Simulation summary

Task: estimate the HSE06 result for the (10-10) surface plane of K2HfH6 in P-62m (21.7-Å-thick slab).
Answer: separation of the film's two opposite outermost atomic planes 19.84 angstrom and closest atom–atom distance 1.940 angstrom